Simulation summary

r2SCAN predicts that ScTi2W (P4/mmm) has a bare plasma frequency ωpl of 3.75 eV, a Fermi-surface rms average of vF of 3.41 ×10⁵ m/s, a ρ0λ product of 12.2 ×10⁻¹⁶ Ω m², a lowest plasma frequency ωp of 3.25 eV, a largest intraband plasma frequency of 3.98 eV and a ρλ along the most favorable axis of 10.7 ×10⁻¹⁶ Ω m².

r2SCAN predicts that orthorhombic NbIrP (Pnma, #62) has a bare plasma frequency ωpl of 1.39 eV, a Fermi-surface rms average of vF of 1.93 ×10⁵ m/s, a ρ0λ product of 56.1 ×10⁻¹⁶ Ω m², a lowest plasma frequency ωp of 1.15 eV, a largest intraband plasma frequency of 1.64 eV and a ρλ along the most favorable axis of 39.6 ×10⁻¹⁶ Ω m².

r2SCAN gives hexagonal SmAuSn (P63mc, #186) a bare plasma frequency ωpl of 1.47 eV, a Fermi-surface rms average of vF of 3.59 ×10⁵ m/s, a ρ0λ product of 125 ×10⁻¹⁶ Ω m², a lowest plasma frequency ωp of 0.97 eV, a largest intraband plasma frequency of 1.67 eV and a ρλ along the most favorable axis of 111 ×10⁻¹⁶ Ω m².

r2SCAN predicts that orthorhombic La3Ni2Cu2Si4 (Immm, #71) has a bare plasma frequency ωpl of 3.20 eV, a Fermi-surface rms average of vF of 3.36 ×10⁵ m/s, a ρ0λ product of 17.4 ×10⁻¹⁶ Ω m², a lowest plasma frequency ωp of 2.56 eV, a largest intraband plasma frequency of 3.69 eV and a ρλ along the most favorable axis of 13.5 ×10⁻¹⁶ Ω m².

r2SCAN predicts that tetragonal ErCo9Si2 (I41/amd, #141) has a bare plasma frequency ωpl of 2.73 eV, a Fermi-surface rms average of vF of 2.08 ×10⁵ m/s, a ρ0λ product of 17.2 ×10⁻¹⁶ Ω m², a lowest plasma frequency ωp of 2.48 eV, a largest intraband plasma frequency of 3.18 eV and a ρλ along the most favorable axis of 12.3 ×10⁻¹⁶ Ω m².

r2SCAN gives monoclinic LaCH (C2/m, #12) a bare plasma frequency ωpl of 3.02 eV, a Fermi-surface rms average of vF of 4.42 ×10⁵ m/s, a ρ0λ product of 25.9 ×10⁻¹⁶ Ω m², a lowest plasma frequency ωp of 2.01 eV, a largest intraband plasma frequency of 3.98 eV and a ρλ along the most favorable axis of 16.7 ×10⁻¹⁶ Ω m².

r2SCAN gives rhombohedral Gd7O12 (R-3, #148) a bare plasma frequency ωpl of 1.06 eV, a Fermi-surface rms average of vF of 1.09 ×10⁵ m/s, a ρ0λ product of 51.3 ×10⁻¹⁶ Ω m², a lowest plasma frequency ωp of 1.06 eV, a largest intraband plasma frequency of 1.06 eV and a ρλ along the most favorable axis of 50.8 ×10⁻¹⁶ Ω m².

r2SCAN+rVV10 gives rhombohedral La8Ge3SbTe4 (R-3m, #166) a bare plasma frequency ωpl of 2.33 eV, a Fermi-surface rms average of vF of 5.77 ×10⁵ m/s, a ρ0λ product of 52.4 ×10⁻¹⁶ Ω m², a lowest plasma frequency ωp of 2.30 eV, a largest intraband plasma frequency of 2.35 eV and a ρλ along the most favorable axis of 51.9 ×10⁻¹⁶ Ω m².

r2SCAN gives triclinic Pd2Ag9Au (P-1, #2) a bare plasma frequency ωpl of 6.91 eV, a Fermi-surface rms average of vF of 10.5 ×10⁵ m/s, a ρ0λ product of 11.1 ×10⁻¹⁶ Ω m², a lowest plasma frequency ωp of 6.69 eV, a largest intraband plasma frequency of 7.11 eV and a ρλ along the most favorable axis of 10.6 ×10⁻¹⁶ Ω m².

r2SCAN predicts that rhombohedral Mg2FeCo3 (R-3m, #166) has a bare plasma frequency ωpl of 6.19 eV, a Fermi-surface rms average of vF of 5.90 ×10⁵ m/s, a ρ0λ product of 9.38 ×10⁻¹⁶ Ω m², a lowest plasma frequency ωp of 6.16 eV, a largest intraband plasma frequency of 6.24 eV and a ρλ along the most favorable axis of 8.85 ×10⁻¹⁶ Ω m².

r2SCAN predicts that Y12Pd6Bi (Im-3) has a bare plasma frequency ωpl of 1.58 eV, a Fermi-surface rms average of vF of 2.33 ×10⁵ m/s and a ρ0λ product of 48.6 ×10⁻¹⁶ Ω m².

r2SCAN gives orthorhombic CaIrSb (Pnma, #62) a bare plasma frequency ωpl of 3.75 eV, a Fermi-surface rms average of vF of 4.98 ×10⁵ m/s, a ρ0λ product of 18.5 ×10⁻¹⁶ Ω m², a lowest plasma frequency ωp of 3.07 eV, a largest intraband plasma frequency of 4.46 eV and a ρλ along the most favorable axis of 13.6 ×10⁻¹⁶ Ω m².

r2SCAN gives orthorhombic Pt2InSn (Pmmn, #59) a bare plasma frequency ωpl of 7.01 eV, a Fermi-surface rms average of vF of 10.6 ×10⁵ m/s, a ρ0λ product of 10.9 ×10⁻¹⁶ Ω m², a lowest plasma frequency ωp of 5.54 eV, a largest intraband plasma frequency of 7.84 eV and a ρλ along the most favorable axis of 8.58 ×10⁻¹⁶ Ω m².

r2SCAN gives Sr3PdAg2 (Pnma) a bare plasma frequency ωpl of 2.12 eV, a Fermi-surface rms average of vF of 3.20 ×10⁵ m/s, a ρ0λ product of 38.2 ×10⁻¹⁶ Ω m², a lowest plasma frequency ωp of 1.94 eV, a largest intraband plasma frequency of 2.32 eV and a ρλ along the most favorable axis of 32.9 ×10⁻¹⁶ Ω m².

r2SCAN+rVV10 gives TaNb5Te12 (C2/m) a bare plasma frequency ωpl of 3.24 eV, a Fermi-surface rms average of vF of 4.49 ×10⁵ m/s, a ρ0λ product of 22.0 ×10⁻¹⁶ Ω m², a lowest plasma frequency ωp of 0.79 eV, a largest intraband plasma frequency of 3.95 eV and a ρλ along the most favorable axis of 15.1 ×10⁻¹⁶ Ω m².

r2SCAN gives Ni3AuBi8 (R-3) a bare plasma frequency ωpl of 3.77 eV, a Fermi-surface rms average of vF of 5.55 ×10⁵ m/s, a ρ0λ product of 20.3 ×10⁻¹⁶ Ω m², a lowest plasma frequency ωp of 3.71 eV, a largest intraband plasma frequency of 3.80 eV and a ρλ along the most favorable axis of 20.1 ×10⁻¹⁶ Ω m².

r2SCAN predicts that orthorhombic Sr3Zn4Ge4 (Immm, #71) has a bare plasma frequency ωpl of 3.00 eV, a Fermi-surface rms average of vF of 5.58 ×10⁵ m/s, a ρ0λ product of 32.9 ×10⁻¹⁶ Ω m², a lowest plasma frequency ωp of 1.21 eV, a largest intraband plasma frequency of 3.66 eV and a ρλ along the most favorable axis of 22.3 ×10⁻¹⁶ Ω m².

r2SCAN predicts that monoclinic Ca2PdAu (P21/m, #11) has a bare plasma frequency ωpl of 4.18 eV, a Fermi-surface rms average of vF of 6.75 ×10⁵ m/s, a ρ0λ product of 20.5 ×10⁻¹⁶ Ω m², a lowest plasma frequency ωp of 3.38 eV, a largest intraband plasma frequency of 4.88 eV and a ρλ along the most favorable axis of 15.7 ×10⁻¹⁶ Ω m².

r2SCAN predicts that tetragonal MoPd4Pt5 (P4/mmm, #123) has a bare plasma frequency ωpl of 5.97 eV, a Fermi-surface rms average of vF of 3.95 ×10⁵ m/s, a ρ0λ product of 6.44 ×10⁻¹⁶ Ω m², a lowest plasma frequency ωp of 3.68 eV, a largest intraband plasma frequency of 6.84 eV and a ρλ along the most favorable axis of 4.83 ×10⁻¹⁶ Ω m².

r2SCAN predicts that orthorhombic Zr3IrN (Cmcm, #63) has a bare plasma frequency ωpl of 3.28 eV, a Fermi-surface rms average of vF of 3.77 ×10⁵ m/s, a ρ0λ product of 18.1 ×10⁻¹⁶ Ω m², a lowest plasma frequency ωp of 2.79 eV, a largest intraband plasma frequency of 3.95 eV and a ρλ along the most favorable axis of 12.8 ×10⁻¹⁶ Ω m².

r2SCAN predicts that trigonal La2Pd3PtGa2 (P3m1, #156) has a bare plasma frequency ωpl of 4.57 eV, a Fermi-surface rms average of vF of 5.90 ×10⁵ m/s, a ρ0λ product of 15.0 ×10⁻¹⁶ Ω m², a lowest plasma frequency ωp of 3.15 eV, a largest intraband plasma frequency of 5.13 eV and a ρλ along the most favorable axis of 12.5 ×10⁻¹⁶ Ω m².

r2SCAN gives orthorhombic La6Au5Ge (Immm, #71) a bare plasma frequency ωpl of 2.93 eV, a Fermi-surface rms average of vF of 3.39 ×10⁵ m/s, a ρ0λ product of 22.4 ×10⁻¹⁶ Ω m², a lowest plasma frequency ωp of 2.85 eV, a largest intraband plasma frequency of 3.05 eV and a ρλ along the most favorable axis of 20.7 ×10⁻¹⁶ Ω m².

r2SCAN gives triclinic Mg4In7Sn (P-1, #2) a bare plasma frequency ωpl of 6.47 eV, a Fermi-surface rms average of vF of 9.93 ×10⁵ m/s, a ρ0λ product of 12.4 ×10⁻¹⁶ Ω m², a lowest plasma frequency ωp of 6.26 eV, a largest intraband plasma frequency of 6.58 eV and a ρλ along the most favorable axis of 11.8 ×10⁻¹⁶ Ω m².

r2SCAN predicts that orthorhombic Pd8Zn2Se (Immm, #71) has a bare plasma frequency ωpl of 3.72 eV, a Fermi-surface rms average of vF of 4.71 ×10⁵ m/s, a ρ0λ product of 17.6 ×10⁻¹⁶ Ω m², a lowest plasma frequency ωp of 3.49 eV, a largest intraband plasma frequency of 4.02 eV and a ρλ along the most favorable axis of 16.1 ×10⁻¹⁶ Ω m².

r2SCAN gives Pt5AuZn6 (Cmmm) a bare plasma frequency ωpl of 7.07 eV, a Fermi-surface rms average of vF of 12.0 ×10⁵ m/s, a ρ0λ product of 12.2 ×10⁻¹⁶ Ω m², a lowest plasma frequency ωp of 6.09 eV, a largest intraband plasma frequency of 8.55 eV and a ρλ along the most favorable axis of 8.35 ×10⁻¹⁶ Ω m².

r2SCAN gives cubic TiTaCrMn (F-43m, #216) a bare plasma frequency ωpl of 5.45 eV, a Fermi-surface rms average of vF of 4.21 ×10⁵ m/s, a ρ0λ product of 7.55 ×10⁻¹⁶ Ω m² and a current spin polarisation P of -46 %.

r2SCAN predicts that monoclinic La4Ag2Au5 (P2/m, #10) has a bare plasma frequency ωpl of 3.52 eV, a Fermi-surface rms average of vF of 4.13 ×10⁵ m/s, a ρ0λ product of 17.8 ×10⁻¹⁶ Ω m², a lowest plasma frequency ωp of 3.34 eV, a largest intraband plasma frequency of 3.73 eV and a ρλ along the most favorable axis of 16.3 ×10⁻¹⁶ Ω m².

r2SCAN gives monoclinic In7Sn5Bi (Cm, #8) a bare plasma frequency ωpl of 4.47 eV, a Fermi-surface rms average of vF of 7.04 ×10⁵ m/s, a ρ0λ product of 18.8 ×10⁻¹⁶ Ω m², a lowest plasma frequency ωp of 3.69 eV, a largest intraband plasma frequency of 5.04 eV and a ρλ along the most favorable axis of 15.0 ×10⁻¹⁶ Ω m².

r2SCAN predicts that tetragonal Ti2RhPd (I4/mmm, #139) has a bare plasma frequency ωpl of 4.50 eV, a Fermi-surface rms average of vF of 3.55 ×10⁵ m/s, a ρ0λ product of 10.2 ×10⁻¹⁶ Ω m², a lowest plasma frequency ωp of 3.57 eV, a largest intraband plasma frequency of 4.90 eV and a ρλ along the most favorable axis of 8.81 ×10⁻¹⁶ Ω m².

r2SCAN predicts that rhombohedral BaLa2Ni (R3m, #160) has a bare plasma frequency ωpl of 1.69 eV, a Fermi-surface rms average of vF of 2.20 ×10⁵ m/s, a ρ0λ product of 41.3 ×10⁻¹⁶ Ω m², a lowest plasma frequency ωp of 1.51 eV, a largest intraband plasma frequency of 1.78 eV and a ρλ along the most favorable axis of 38.8 ×10⁻¹⁶ Ω m².

r2SCAN gives MgCu2-type ThRu2 a bare plasma frequency ωpl of 2.55 eV, a Fermi-surface rms average of vF of 2.02 ×10⁵ m/s, a ρ0λ product of 17.8 ×10⁻¹⁶ Ω m² and a current spin polarisation P of -1 %.

r2SCAN gives tetragonal Mn3FeN4 (I-42m, #121) a bare plasma frequency ωpl of 1.68 eV, a Fermi-surface rms average of vF of 2.52 ×10⁵ m/s, a ρ0λ product of 47.7 ×10⁻¹⁶ Ω m², a lowest plasma frequency ωp of 1.34 eV, a largest intraband plasma frequency of 1.83 eV and a ρλ along the most favorable axis of 42.6 ×10⁻¹⁶ Ω m².